With GGA-PBEsol, we obtain for trigonal SbGa2Al3As6 (P3m1) a lowest q = 0 optical phonon frequency ν_opt (minus sign if imaginary) of -30.36 cm^-1. With HSE, we obtain for rhombohedral Al4Cu (R-3m) a lowest q = 0 optical phonon frequency ν_opt (minus sign if imaginary) of 93.21 cm^-1.